DFT results

At the r2SCAN meta-GGA level, Ag3 Co3 Pt1 Rh1 (space group P4̄m2, no. 115) shows a volume of 15 Å³/atom.